Simulation summary

compound & space group & system & functional & remark & result \\
\hline
Au1 Sn3 Y5 & P6$_{3}$/mcm & 119Sn Mössbauer effect & r2SCAN meta-GGA & - & Sn isomer shift relative to CaSnO$_{3}$ or SnO$_{2}$ 1.80 mm/s; Mössbauer quadrupole splitting of tin -0.84 mm/s; principal EFG component V$_{zz}$ at the Sn site 10.1 ×10²¹ V/m² \\
Hf3 Ni4 Sc1 & Pm & - & r2SCAN meta-GGA & - & elastic stiffness constant C$_{11}$ 201 GPa; elastic stiffness constant C$_{12}$ 130 GPa; elastic stiffness constant C$_{13}$ 131 GPa; elastic stiffness constant C$_{22}$ 208 GPa; elastic stiffness constant C$_{23}$ 109 GPa; elastic stiffness constant C$_{33}$ 173 GPa \\
Cr3 F9 Rb1 & P6/mmm & - & r2SCAN+U & - & magnetization M 0.8 μ_B/atom \\
Ti4AlN3 & P63/mmc & - & GAM & doubtful: it includes the strain energy of another functional's geometry & E$_{f}$ -0.9 eV atom⁻¹ \\